Computed values

Task: estimate the DFT-HSE06 result for Hf5Se (C2/m).
Answer: conventional cell volume 255.6 Å³ and number of formula units Z 2

Task: estimate the DFT-r2SCAN result for Ti2ZrNi (P4/mmm).
Answer: unit cell volume 66.19 Å³ and number of atoms in the cell 4

Task: estimate the DFT-r2SCAN result for SrZrO3 (Pnma).
Answer: cell volume (Z = 4) 277.8 Å³

Task: estimate the DFT-r2SCAN result for YCu4Ge2 (P42/mnm).
Answer: volume of the unit cell (14 atoms) 211.0 Å³ and volume per atom 15.07 Å³

Task: estimate the PET-OMat-S+D3(BJ) (machine-learned potential) result for Hg2TeS (P-4m2).
Answer: unit cell volume 121.6 Å³, number of formula units Z 1 and volume per atom 30.39 Å³

Q: What does GFN1-xTB (tight binding) give for Pd6Si (P4/mmm)?
A: The volume of the conventional unit cell is 112.2 Å³ and the number of formula units Z is 1.

Q: What does bond-order (force field) give for Cd6TeSe5 (P1)?
A: The cell volume is 308.5 Å³, the number of atoms in the cell is 12 and the volume per atom is 25.71 Å³.

Task: estimate the DFT-PBEsol result for Pt2PdNiSi4 (Pm).
Answer: cell volume 112.5 Å³ and number of atoms in the cell 8